First-principles data

ScTaO4 (space group No. 109) | DFT (LDA) (remark: doubtful: it includes the strain energy of another functional's geometry) | formation energy per atom: -3.57 eV per atom
YScAl3Si2 (space group No. 8) | DFT (r2SCAN) | formation energy per atom: -0.54 eV per atom
BaPbTe2 (space group No. 166) | HSEsol | formation energy per atom: -1.21 eV per atom
Nb3PoAt7 (space group No. 156) | r2SCAN+rVV10 | formation energy per atom: -0.39 eV per atom